At the PET-OMat-S (machine-learned potential) level, Pd3ScB in Pm-3m, No. 221 shows a unit cell volume (Z = 1) of 75.71 Å³ and a volume per atom of 15.14 Å³.
At the PBEsol level, Mo3NbN4 in P-3m1, No. 164 shows a unit cell volume of 79.66 Å³, a number of atoms in the cell of 8 and a volume per atom of 9.958 Å³.
According to r2SCAN, Cs5LiS3 in Pm has a unit cell volume of 328.4 Å³ and a number of formula units Z of 1.
At the SevenNet-0 (machine-learned potential) level, Zn3MgSi4O12 in C2, No. 5 shows a unit cell volume of 576.8 Å³ and a number of formula units Z of 2.
According to PBEsol, NiSrTeO6 in P312, No. 149 has a unit cell volume of 118.2 Å³, a number of formula units Z of 1 and a volume per atom of 13.14 Å³.
According to r2SCAN, Sn7SSe5Te in R3m has a unit cell volume (hexagonal axes) of 1179 Å³ and a number of atoms in the cell of 42.
According to r2SCAN, Sc6Ta3C6S2Cl in P-3m1 has a unit cell volume (Z = 1) of 244.8 Å³.
At the PBEsol level, AgAu2 in Pnma, No. 62 shows a unit cell volume (12 atoms) of 202.3 Å³.